Simulation summary

PbInTlBr₂I₂ in Cm
functional: PET-MAD-S 1.6 (machine-learned potential)
heat of formation: -0.94 eV atom⁻¹

ZnAu₄Ba₂Si₃ in P4̄m2
functional: r2SCAN
density of states at the Fermi level with spin-orbit coupling: 0.37 per eV per atom

BiAu₂Pd₅ in I4/mmm
functional: r2SCAN
Im ε_inter at ħω = 0.5 eV: 64
Im ε_inter at ħω = 0.75 eV: 52
Im ε_inter at ħω = 1 eV: 52
Im ε_inter at ħω = 1.25 eV: 44
Im ε_inter at ħω = 1.5 eV: 35
Im ε_inter at ħω = 2 eV: 23

AlMoHf₆ in I4/mmm
functional: r2SCAN
modulus of rigidity (G): 58.4 GPa
modulus of elasticity: 151 GPa
ν: 0.29
theoretical density: 12.2 g/cm3
bulk modulus: 122 GPa
universal anisotropic index: 0.75